First-principles data

Compound & Symmetry & Method & 298.15 K entropy [J/(mol K)] \\
\hline
rhombohedral Pb2 S1 Se1 & R3̄m, rhombohedral & r2SCAN meta-GGA & 194.12 \\